DFT results

CsAcHgTe3 in Cmcm, orthorhombic | r2SCAN+rVV10 | formation energy per atom -1.3 eV atom⁻¹
Ba4Ru3O10 in Cmce, orthorhombic | r²SCAN | formation energy per atom -2.2 eV atom⁻¹
BaInAlTe4 in P4/nbm, tetragonal | r2SCAN+D4 | formation energy per atom -1.0 eV atom⁻¹
LiYSe2 in P3m1 | AM05 (remark: doubtful: it includes the strain energy of another functional's geometry) | formation energy per atom -1.7 eV atom⁻¹
BaLaTi2O5 in P4/mmm, tetragonal | r2SCAN+U | formation energy per atom -3.2 eV atom⁻¹
CaCu2O4 in Pbcm | r2SCAN+U | formation energy per atom -1.5 eV atom⁻¹
CsAgPbF6 in P312, trigonal | GGA-PBEsol | formation energy per atom -2.0 eV atom⁻¹
KTlIn2Te4 in I422, tetragonal | r2SCAN+rVV10 | formation energy per atom -0.7 eV atom⁻¹
Ca2PtAl3 in R-3m, rhombohedral | r²SCAN | formation energy per atom -0.7 eV atom⁻¹
LiNiPaS3 in P2_1/m, monoclinic | r²SCAN | formation energy per atom -1.4 eV atom⁻¹
Na3Ni5O10 in P-1, triclinic | r2SCAN+U | formation energy per atom -1.2 eV atom⁻¹
LaAl3(BO3)4 in R32 | r²SCAN | formation energy per atom -3.1 eV atom⁻¹